Simulation summary

r2SCAN meta-GGA gives Na2In3Br4Cl (C2/m) a mean Br–neighbor distance (6 nearest neighbors) of 3.195 Å and a mean Cl–neighbor distance (6 nearest neighbors) of 3.049 Å.